At the PBEsol level, KLa2NbO6 in #146 shows a median of the energy distribution of optical transitions of 7.702 eV.
At the PBEsol level, Ge5S2SeTe2 in #107 shows a median of the energy distribution of optical transitions of 1.363 eV.
According to HSE06+BSE, Sr2HfPtO6 in #225 (at 5 GPa) has a median of the energy distribution of optical transitions of 7.423 eV.